Simulation summary

Formula  Symmetry  Method  Result
Ho2ZnS2O14Te2  P-1  r2SCAN  rms displacement at 298 K (Te, a) 0.075 Å; rms displacement at 298 K (Te, b) 0.083 Å; rms displacement at 298 K (Te, c) 0.078 Å; rms displacement at 298 K (S, a) 0.089 Å; rms displacement at 298 K (S, b) 0.078 Å; rms displacement at 298 K (S, c) 0.076 Å
Ca5Al6O14  Cmc21  r2SCAN  rms displacement at 298 K (O, a) 0.090 Å; rms displacement at 298 K (O, b) 0.092 Å; rms displacement at 298 K (O, c) 0.080 Å
GaHf5Sb3  P6_3/mcm  r2SCAN  rms displacement at 298 K (Hf, c) 0.067 Å; rms displacement at 298 K (Hf, perpendicular to c) 0.071 Å; rms displacement at 298 K (Ga, c) 0.077 Å; rms displacement at 298 K (Ga, perpendicular to c) 0.068 Å; rms displacement at 298 K (Sb, c) 0.071 Å; rms displacement at 298 K (Sb, perpendicular to c) 0.068 Å
Mg2SeS  P3m1  r2SCAN  rms displacement at 298 K (Mg, c) 0.123 Å; rms displacement at 298 K (Mg, perpendicular to c) 0.115 Å; rms displacement at 298 K (Se, c) 0.115 Å; rms displacement at 298 K (Se, perpendicular to c) 0.109 Å; rms displacement at 298 K (S, c) 0.112 Å; rms displacement at 298 K (S, perpendicular to c) 0.105 Å
CrLa6Ge2S14  P1  r2SCAN  rms displacement at 298 K (La, a) 0.093 Å; rms displacement at 298 K (La, b) 0.089 Å; rms displacement at 298 K (La, c) 0.088 Å; rms displacement at 298 K (Cr, a) 0.126 Å; rms displacement at 298 K (Cr, b) 0.086 Å; rms displacement at 298 K (Cr, c) 0.108 Å
GaPO4  C2221  r2SCAN  rms displacement at 298 K (O, a) 0.129 Å; rms displacement at 298 K (O, b) 0.132 Å; rms displacement at 298 K (O, c) 0.115 Å
Sr2CoInO5  Cmc21  r²SCAN+U  rms displacement at 298 K (In, a) 0.066 Å; rms displacement at 298 K (In, b) 0.075 Å; rms displacement at 298 K (In, c) 0.082 Å; rms displacement at 298 K (O, a) 0.084 Å; rms displacement at 298 K (O, b) 0.084 Å; rms displacement at 298 K (O, c) 0.097 Å
MnMgTeO6  P312  r²SCAN+U  rms displacement at 298 K (Mg, c) 0.077 Å; rms displacement at 298 K (Mg, perpendicular to c) 0.080 Å; rms displacement at 298 K (Mn, c) 0.066 Å; rms displacement at 298 K (Mn, perpendicular to c) 0.053 Å; rms displacement at 298 K (Te, c) 0.061 Å; rms displacement at 298 K (Te, perpendicular to c) 0.051 Å
Rb2ZrI6O18  R-3  r2SCAN  rms displacement at 298 K (O, c) 0.134 Å; rms displacement at 298 K (O, perpendicular to c) 0.137 Å
orthorhombic zinc silicon nitride  Pna2_1  r2SCAN  rms displacement at 298 K (N, a) 0.060 Å; rms displacement at 298 K (N, b) 0.059 Å; rms displacement at 298 K (N, c) 0.059 Å
CH3KO4S  P2_1/c  r²SCAN+rVV10  rms displacement at 298 K (K, a) 0.162 Å; rms displacement at 298 K (K, b) 0.135 Å; rms displacement at 298 K (K, c) 0.137 Å; rms displacement at 298 K (H, a) 0.238 Å; rms displacement at 298 K (H, b) 0.295 Å; rms displacement at 298 K (H, c) 0.278 Å
Hf3CeO8  P1  r2SCAN  rms displacement at 298 K (O, a) 0.074 Å; rms displacement at 298 K (O, b) 0.077 Å; rms displacement at 298 K (O, c) 0.074 Å
trigonal potassium lithium sulfate  -  r2SCAN  rms displacement at 298 K (K, c) 0.131 Å; rms displacement at 298 K (K, perpendicular to c) 0.144 Å; rms displacement at 298 K (Li, c) 0.124 Å; rms displacement at 298 K (Li, perpendicular to c) 0.132 Å; rms displacement at 298 K (S, c) 0.100 Å; rms displacement at 298 K (S, perpendicular to c) 0.106 Å
GaNb3P6O24  R3  r2SCAN  rms displacement at 298 K (O, c) 0.117 Å; rms displacement at 298 K (O, perpendicular to c) 0.113 Å
ZnGdPO  R-3m  r2SCAN  rms displacement at 298 K (O, c) 0.075 Å; rms displacement at 298 K (O, perpendicular to c) 0.079 Å
Y2CaTe4  P2/m  r²SCAN+rVV10  rms displacement at 298 K (Ca, a) 0.116 Å; rms displacement at 298 K (Ca, b) 0.107 Å; rms displacement at 298 K (Ca, c) 0.103 Å; rms displacement at 298 K (Y, a) 0.097 Å; rms displacement at 298 K (Y, b) 0.095 Å; rms displacement at 298 K (Y, c) 0.109 Å
IrBiAc2O8  P-1  r2SCAN  rms displacement at 298 K (Ir, a) 0.071 Å; rms displacement at 298 K (Ir, b) 0.066 Å; rms displacement at 298 K (Ir, c) 0.056 Å; rms displacement at 298 K (O, a) 0.106 Å; rms displacement at 298 K (O, b) 0.097 Å; rms displacement at 298 K (O, c) 0.085 Å
Ho2BaO4  Pnma  r2SCAN  rms displacement at 298 K (O, a) 0.082 Å; rms displacement at 298 K (O, b) 0.074 Å; rms displacement at 298 K (O, c) 0.082 Å
beta-germanium nitride  -  r2SCAN  rms displacement at 298 K (Ge, c) 0.052 Å; rms displacement at 298 K (Ge, perpendicular to c) 0.058 Å; rms displacement at 298 K (N, c) 0.066 Å; rms displacement at 298 K (N, perpendicular to c) 0.077 Å
Y3ScS6  P21/m  r2SCAN  rms displacement at 298 K (S, a) 0.083 Å; rms displacement at 298 K (S, b) 0.087 Å; rms displacement at 298 K (S, c) 0.086 Å
MgBi2Te4  R-3m  r²SCAN+rVV10  rms displacement at 298 K (Bi, c) 0.128 Å; rms displacement at 298 K (Bi, perpendicular to c) 0.111 Å; rms displacement at 298 K (Mg, c) 0.134 Å; rms displacement at 298 K (Mg, perpendicular to c) 0.122 Å; rms displacement at 298 K (Te, c) 0.116 Å; rms displacement at 298 K (Te, perpendicular to c) 0.105 Å
α-SrSiO3  C2/c  r2SCAN  rms displacement at 298 K (O, a) 0.096 Å; rms displacement at 298 K (O, b) 0.097 Å; rms displacement at 298 K (O, c) 0.091 Å
C2H10N2O12S4Zn3  C2/c  r²SCAN+rVV10  rms displacement at 298 K (S, a) 0.124 Å; rms displacement at 298 K (S, b) 0.126 Å; rms displacement at 298 K (S, c) 0.114 Å; rms displacement at 298 K (O, a) 0.158 Å; rms displacement at 298 K (O, b) 0.138 Å; rms displacement at 298 K (O, c) 0.143 Å
MnP2O6  C2/c  r²SCAN+U  rms displacement at 298 K (O, a) 0.119 Å; rms displacement at 298 K (O, b) 0.127 Å; rms displacement at 298 K (O, c) 0.126 Å